Calculated properties

Crystal  Space group  Theory  Result
Ca6Ga5Zn  Cmmm  r²SCAN  energy above the convex hull 58 meV atom⁻¹; crystal binding energy relative to isolated atoms 2.79 eV atom⁻¹; D(E_F) 0.45 per eV per atom; bare electronic specific heat coefficient γ 12.7 mJ/(mol K²); ρ 3.73 g/cm^3
Sr2AuSb2  C2/m  r2SCAN+rVV10  energy above the convex hull 79 meV atom⁻¹; crystal binding energy relative to isolated atoms 3.65 eV atom⁻¹; D(E_F) 0.07 per eV per atom; bare electronic specific heat coefficient γ 0.80 mJ/(mol K²); ρ 6.66 g/cm^3; energy of formation including the spin-orbit interaction -0.990 eV atom⁻¹